Simulation summary

[r2SCAN+U] BaCo2O4 [I-4]: cell volume V (14 atoms) = 221.6 Å³
[r2SCANh] barium rhodium niobium oxide Ba2RhNbO6 [Fm-3m]: volume of the unit cell (40 atoms) = 526.8 Å³